First-principles data

| formula | symmetry | method | result |
|---|---|---|---|
| rhombohedral VMnRu4Si2 (vanadium manganese ruthenium silicide) | R-3m | r²SCAN | (ρλ)_max (worst transport axis) 25.7 ×10⁻¹⁶ Ω m²; current spin polarisation P 80 % |
| tetragonal TiTaB4 (titanium tantalum boride) | I-4m2 | r²SCAN | (ρλ)_max (worst transport axis) 11.9 ×10⁻¹⁶ Ω m² |
| monoclinic intermetallic YAu2Al3 | C2/m | r²SCAN | (ρλ)_max (worst transport axis) 38.7 ×10⁻¹⁶ Ω m² |
| W4FeIr5 | P4/mmm | r²SCAN | (ρλ)_max (worst transport axis) 21.2 ×10⁻¹⁶ Ω m² |
| Zr3FeZn2 | Cmmm | r²SCAN | (ρλ)_max (worst transport axis) 32.4 ×10⁻¹⁶ Ω m²; current spin polarisation P 38 % |
| tetragonal intermetallic Y2Ni2In | P4/mbm | r²SCAN | (ρλ)_max (worst transport axis) 17.8 ×10⁻¹⁶ Ω m² |
| tetragonal intermetallic FeRhAl2 | P4/mmm | r²SCAN | (ρλ)_max (worst transport axis) 19.6 ×10⁻¹⁶ Ω m² |
| MnFe3 | I4/mmm | r²SCAN | (ρλ)_max (worst transport axis) 12.5 ×10⁻¹⁶ Ω m²; current spin polarisation P 55 % |
| monoclinic intermetallic ZrTiNb | Pm | r²SCAN | (ρλ)_max (worst transport axis) 27.9 ×10⁻¹⁶ Ω m² |
| monoclinic intermetallic Ti6TaIn3 | P21/m | r²SCAN | (ρλ)_max (worst transport axis) 58.3 ×10⁻¹⁶ Ω m²; current spin polarisation P 34 % |
| orthorhombic SrScRh6B4 (strontium scandium rhodium boride) | Pmmm | r²SCAN | (ρλ)_max (worst transport axis) 29.0 ×10⁻¹⁶ Ω m²; current spin polarisation P 7 % |
| tetragonal intermetallic ScAgSn2 | P4/mmm | r²SCAN | (ρλ)_max (worst transport axis) 14.7 ×10⁻¹⁶ Ω m² |
| Ba5Sr5In2 | C2/m | r²SCAN | (ρλ)_max (worst transport axis) 58.9 ×10⁻¹⁶ Ω m²; current spin polarisation P 18 % |
| rhombohedral Ba8NSe3S3 | R-3m | r2SCAN+rVV10 | (ρλ)_max (worst transport axis) 526 ×10⁻¹⁶ Ω m²; current spin polarisation P 30 % |
| hexagonal Y10Ge3As3 | P-62m | r²SCAN | (ρλ)_max (worst transport axis) 36.2 ×10⁻¹⁶ Ω m² |
| YPtCu | Cmcm | r²SCAN | (ρλ)_max (worst transport axis) 26.1 ×10⁻¹⁶ Ω m² |